DFT results

PBEsol gives spinel CdGa$_{2}$O$_{4}$ a lowest optical phonon at the zone centre (negative if imaginary) of 129.6 cm⁻¹, a mean electronic relative permittivity of 4.598, a long-wavelength refractive index (mean over directions) of 2.144 and a birefringence (extraordinary less ordinary index) of 0.000.
PBEsol predicts that Ta (space group Im-3m) (at 16 GPa) has a density of states within about 0.2 eV of the Fermi level of 1.212 states/eV per atom and a mean Fermi velocity of 6.645 10⁵ m/s.
r2SCAN predicts that cubic Ca$_{3}$SiN (space group Pm$\bar{3}$m) (on the lattice of Ca3GeN) has a calculated band gap of 0.00 eV.
PBEsol gives O3-type NaCoO$_{2}$ (+1% biaxial strain in the (0001) plane, other dimensions held) (remark: doubtful) a hole mass (harmonic mean over directions) of 5.272 m_e.